shimazakiite-4O (Ca$_{2}$B$_{2}$O$_{5}$) (T/K = 600) was studied in r2SCAN meta-GGA, where its third-order anharmonic force in classically sampled thermal configurations as a percent of the harmonic force equals 19, its four-phonon percentage of the total scattering rate of heat-carrying phonons equals 22 and its coherences' conductivity κ$_{C}$ as a percentage of total lattice thermal conductivity equals 37. BaNa2SiS3Se (space group P1) was studied in r2SCAN meta-GGA, where its density equals 3.220 g cm⁻³, its mean nearest-neighbour (NN) spacing equals 2.430 angstrom, its cell parameter a equals 6.227 angstrom, its unit cell dimension b equals 6.231 angstrom, its unit-cell edge length c equals 6.502 angstrom and its avg. NN distance at the Na site (5 neighbors) equals 2.933 angstrom. MnSe$_{2}$O$_{5}$ (space group C2/c) was studied in r2SCAN+U, where its average spin moment m$_{s}$ per Mn site including the moments it induces equals 5 μB. CaGeBr$_{4}$ (space group C2/m) was studied in r2SCAN+rVV10, where its formation energy relative to the convex hull equals 10 meV atom⁻¹, its cohesive energy per atom equals 3.45 eV atom⁻¹ and its density equals 3.91 g cm⁻³.